Simulation summary

| crystal | symmetry | theory | result |
|---|---|---|---|
| Ba3Ca3InBi2 | P-62m | PBE | volume of the conventional unit cell 353.8 Å³; number of formula units Z 1 |
| tetragonal InTiSc<sub>2</sub>O | #123 | HSE06 | cell volume V 83.77 Å³; number of atoms in the cell 5; volume per atom 16.75 Å³ |
| trigonal AlInLaGe<sub>2</sub> | #156 | r²SCAN | unit cell volume (Z = 1) 122.0 Å³ |
| tetragonal Sc<sub>4</sub>AsS<sub>4</sub> | #87 | r²SCAN | unit cell volume (18 atoms) 365.6 Å³; volume per atom 20.31 Å³ |
| hexagonal hafnium orthosilicate (HfSiO<sub>4</sub>) | #181 | PBE | volume of the conventional unit cell (18 atoms) 236.7 Å³; volume per atom 13.15 Å³ |
| orthorhombic IrMo | #51 | MACE-MPA-0 (machine-learned potential) | volume of the unit cell (12 atoms) 180.1 Å³ |
| rhombohedral HfBaP<sub>2</sub> | #166 | PBEsol | conventional cell volume (hexagonal axes, Z = 3) 284.7 Å³ |
| monoclinic Na<sub>5</sub>B<sub>2</sub>P<sub>3</sub>O<sub>13</sub> | #4 | r²SCAN | unit cell volume 535.9 Å³; number of formula units Z 2; volume per atom 11.65 Å³ |
| hexagonal TiBe<sub>2</sub> | #191 | HSE06 | cell volume 33.69 Å³; number of formula units Z 1 |
| tetragonal AgLuSSe | #109 | PBE+D3(BJ) | cell volume V (16 atoms) 348.5 Å³ |
| monoclinic Al<sub>2</sub>Li<sub>2</sub>SeTe<sub>3</sub> | #5 | PBEsol | volume of the conventional unit cell 444.0 Å³; number of formula units Z 2; volume per atom 27.75 Å³ |
| hexagonal Al<sub>3</sub>FeLa<sub>3</sub>Si<sub>2</sub> | #189 | r²SCAN | volume of the conventional unit cell 198.5 Å³; number of formula units Z 1 |